GaCrMoTe4 (space group No. 11) by r²SCAN+rVV10 -> cell volume V 730.8 Å³, number of atoms in the cell 28
Mn3P (space group No. 63) by DFT-r2SCAN (remark: not the ground state) -> unit cell volume 207.5 Å³, number of formula units Z 4, volume per atom 12.97 Å³
GaNbCGe (space group No. 156) by PET-OMat-S (machine-learned potential) -> unit cell volume (8 atoms) 132.1 Å³, volume per atom 16.51 Å³
V3Re5B4 (space group No. 1) by DFT-r2SCAN -> cell volume (Z = 1) 132.6 Å³